formula & symmetry & theory & result \\
\hline
ScAlWO6 & P-31c & r2SCAN & unit cell volume 187.5 Å³; number of atoms in the cell 18; volume per atom 10.42 Å³ \\
Ru3NiCuAl3 & Amm2 & PBE & unit cell volume (Z = 2) 209.5 Å³ \\